Calculated properties

Pb2ZrTiO6 (P4mm), interstitial H, in the growth that favours it most; r²SCAN with HSE06 band edges; formation energy with Fermi level at valence band top (charge +1): -1.25 eV; formation energy with Fermi level at valence band top (charge 0): 1.60 eV; formation energy with Fermi level at valence band top (charge -1): 4.95 eV
Pb2BeZnSe4 (Pmmm); PBEsol; volume: 23.4 Å³/atom
LuHOSe (P2<sub>1</sub>/m, #11); PBEsol; static dielectric constant: 13.9
ZrSeS<sub>4</sub> (P2/m, #10); r²SCAN+D3(BJ); bulk modulus: 37 GPa